DFT results

LaZnNiFeO6 (space group Cm) by HSE06 → theoretical VBM–CBM gap 0.28 eV
C13H14O3S2 (space group P2_1) by r²SCAN+rVV10 → CBM effective mass 12.00 m₀